At the MACE-MPA-0 (machine-learned potential) level, YTaO4 in I-4m2 shows a unit cell volume (12 atoms) of 182.0 Å³.